DFT results

LaNiAsN in P4/nmm, No. 129
functional: DFT-r2SCAN
shear modulus of elasticity: 70.6 GPa
Young's modulus: 181 GPa
ν: 0.28
ρ: 7.46 g/cc
bulk modulus (K): 137 GPa
universal elastic anisotropy index: 0.18

Li2Mn2GeO5 in Cm, No. 8
functional: DFT-r2SCAN
shear modulus of elasticity: 31 GPa
Young's modulus: 83 GPa

SrLa3In2 in Pmm2
functional: DFT-r2SCAN
shear modulus of elasticity: 21.2 GPa
Young's modulus: 53.8 GPa
ν: 0.27
ρ: 5.98 g/cc
bulk modulus (K): 38.2 GPa
universal elastic anisotropy index: 0.22

ordered ZnSe0.25S0.75 in P-43m, No. 215
functional: DFT-r2SCAN
shear modulus of elasticity: 34.1 GPa
Young's modulus: 88.9 GPa
ν: 0.30
ρ: 4.46 g/cc
bulk modulus (K): 74.7 GPa
universal elastic anisotropy index: 0.86

Y2MgAu4Si3 in P-4m2, No. 115
functional: DFT-r2SCAN
shear modulus of elasticity: 46.7 GPa
Young's modulus: 123 GPa
ν: 0.32
ρ: 9.39 g/cc
bulk modulus (K): 114 GPa
universal elastic anisotropy index: 0.10

Sr4Pt2Ag in R-3m, No. 166
functional: DFT-r2SCAN
shear modulus of elasticity: 15.9 GPa
Young's modulus: 42.2 GPa
ν: 0.32
ρ: 6.89 g/cc
bulk modulus (K): 40.1 GPa
universal elastic anisotropy index: 0.65

MgNi2O4 in I4_1/a, No. 88
functional: r2SCAN+U
shear modulus of elasticity: 65.2 GPa
Young's modulus: 174 GPa
ν: 0.34
ρ: 4.92 g/cc
bulk modulus (K): 177 GPa
universal elastic anisotropy index: 1.3

LaFeIn5 in P4/mmm, No. 123
functional: DFT-r2SCAN
shear modulus of elasticity: 36.2 GPa
Young's modulus: 90.3 GPa
ν: 0.25
ρ: 7.47 g/cc
bulk modulus (K): 59.8 GPa
universal elastic anisotropy index: 0.05

Gd2Sn2O7 in Fd-3m, No. 227
functional: DFT-r2SCAN
shear modulus of elasticity: 99 GPa
Young's modulus: 251 GPa

Mg4Pd5Ga in P4/mmm, No. 123
functional: DFT-r2SCAN
shear modulus of elasticity: 30.7 GPa
Young's modulus: 84.3 GPa
ν: 0.37
ρ: 7.51 g/cc
bulk modulus (K): 112 GPa
universal elastic anisotropy index: 6.3

TaCoP in Pnma, No. 62
functional: DFT-r2SCAN
shear modulus of elasticity: 135 GPa
Young's modulus: 345 GPa
ν: 0.28
ρ: 12 g/cc
bulk modulus (K): 265 GPa
universal elastic anisotropy index: 0.14

BaSeF in C2/m
functional: r2SCAN+rVV10
shear modulus of elasticity: 23 GPa
Young's modulus: 60 GPa

Heusler Cu2TiAl
functional: DFT-r2SCAN
shear modulus of elasticity: 67 GPa
Young's modulus: 175 GPa

CaNi4O8 in R-3m, No. 166
functional: r2SCAN+U
shear modulus of elasticity: 59 GPa
Young's modulus: 150 GPa

TiFeAl in Imma, No. 74
functional: DFT-r2SCAN
shear modulus of elasticity: 92 GPa
Young's modulus: 223 GPa

NaPbF3 in R3c, No. 161
functional: DFT-r2SCAN
shear modulus of elasticity: 14 GPa
Young's modulus: 36 GPa